First-principles data

YMg3Al8 [P3m1, #156]; r2SCAN; interband contribution to ε_2 at 3 eV 15; interband contribution to ε_2 at 5 eV 3.1
Sc5CN4 [I4/m], (001) surface, 4.5 Å film; r2SCAN; work function φ 3.97 eV
ZnGaAsS [R3m, #160]; r2SCAN + SOC; thermopower S (undoped, a direction, 900 K) -235 μV/K; Seebeck coefficient S_c of the undoped material at 900 K -802 μV/K
PbTe0.371Se0.629 [Fm-3m, #225], random solid solution; r2SCAN+rVV10; mixing enthalpy 13.9 meV atom⁻¹; regular-solution interaction parameter 0.119 eV per shared site; crystallographic density D_x 8.19 g/cm3; excess volume relative to Vegard's law 0.1 %
FeMn2S4 [Cm, #8], neutral S vacancy (site 2 of 3), calculated in a cell of 28 atoms; PBEsol+DMFT; max. long-lived d moment (PM state) 4.215 μ_B; largest instantaneous d-shell moment m_inst 4.284 μ_B
La6SnGe2 [Immm, #71]; r2SCAN; orbital-resolved DOS at E_F for La 5d (eV⁻¹ per La atom) 0.86; orbital-resolved DOS at E_F for La 4f (eV⁻¹ per La atom) 0.074; orbital-resolved DOS at E_F for Sn 5s (eV⁻¹ per Sn atom) 0.011; orbital-resolved DOS at E_F for Sn 5p (eV⁻¹ per Sn atom) 0.13; orbital-resolved DOS at E_F for Ge 4s (eV⁻¹ per Ge atom) 0.012; orbital-resolved DOS at E_F for Ge 4p (eV⁻¹ per Ge atom) 0.15
CaZn2As2 [P-3m1, #164], substitutional O on the As site; r2SCAN with HSE06 band edges; 0–0 transition energy for hole capture starting from charge state 0 0.69 eV; structural relaxation energy after a defect of charge 0 captures a hole 0.60 eV; average phonon energy ⟨ħω⟩ for hole trapping at a defect of charge 0 16 meV; lower bound to the Huang-Rhys S factor for hole capture at a centre in charge state 0 38.1; crossing-point barrier for nonradiative multiphonon hole capture by the center in charge state 0 0.00 eV
ZrMoTe4 [Cm, #8], 2D form, 1 ML; r2SCAN+rVV10; work function φ 5.38 eV
Cd3Be2Se4Te [Imm2, #44]; r2SCAN; orientationally averaged effective hole mass (harmonic average) 0.557 m_e; Hill-averaged shear modulus G_H 22.87 GPa; VRH Young's modulus 59.90 GPa; Poisson's ratio ν_H in the Hill approximation 0.309; aggregate compressional wave velocity V_P 3.913 km s⁻¹
HfGe5N8 [I-4, #82]; MS-PBEl (remark: doubtful); orientationally averaged effective hole mass (harmonic average) 1.016 m_e
C8H12O4 [P-1, #2]; HSE06+D3(BJ) (remark: without LO-TO splitting); highest optical phonon frequency at Γ 3698 cm-1
Sr2PtAgN [P4/mmm]; r2SCAN; per-atom electron population of the occupied Pt(5d) states 8.6; centre of gravity of the occupied Pt 5d states with respect to the Fermi energy -4.08 eV; per-atom electron population of the occupied Ag(4d) states 9.9; centre of gravity of the occupied Ag 4d states with respect to the Fermi energy -5.14 eV; per-atom electron population of the occupied N(2p) states 4.4; centre of gravity of the occupied N 2p states with respect to the Fermi energy -4.70 eV
RbScHf2O6 [P4/mmm], on the lattice of RbAlHf2O6; PBEsol; theoretical energy band gap 1.51 eV
Ca3Ni2V3O12 [I-42d, #122]; r2SCAN; Curie point temperature 102 K; magnetic transition temperature (MFA) 236 K; Weiss constant θ -94 K; magnon bandwidth 236 meV; stiffness constant D in the magnon dispersion E = Dq² 142 meV Å²; exchange stiffness constant A_ex 0.72 pJ/m
MgZn2Se2Te [Cm]; r2SCAN; lowest optical-branch frequency at the BZ center (negative for an imaginary mode) 61.70 cm-1; orientation-averaged phonon thermal conductivity at 300 K 10.11 W/m·K; average κ_L at 300 K (isotopically pure) 10.53 W/m·K
Sn2PbSi [R3m, #160]; r2SCAN; volume 32.6 Å³ per atom